Calculated properties

| Formula | Space group | Method | Result |
|---|---|---|---|
| C$_{16}$H$_{11}$BrN$_{2}$O$_{3}$ | P$\bar{1}$ | r2SCAN+rVV10 | volume of the unit cell 667.9 Å³; number of formula units Z 2 |
| HfTi$_{2}$N$_{3}$ | P$\bar{3}$m1 | MACE-MPA-0 (machine-learned potential) | conventional cell volume (Z = 1) 61.94 Å³ |
| SrCaPt$_{2}$Al$_{6}$ | Amm2 | r²SCAN | unit cell volume 404.2 Å³; number of atoms in the cell 20 |
| AgHg2GaTe4 | I-42m | PBEsol | unit cell volume 514.4 Å³; number of formula units Z 2; volume per atom 32.15 Å³ |
| cubic mercuric telluride | F$\bar{4}$3m | r2SCAN-L | unit cell volume 290.6 Å³; number of atoms in the cell 8 |
| TiTaAl$_{2}$ | P4/mmm | PET-OMAD-S (machine-learned potential) | unit-cell volume (Z = 1) 64.28 Å³ |
| CdAlInO$_{4}$ | Imma | MACE-MPA-0 (machine-learned potential) | cell volume V 351.0 Å³; number of atoms in the cell 28 |
| ScPdAs | F-43m | r²SCAN | cell volume V 226.5 Å³; number of atoms in the cell 12 |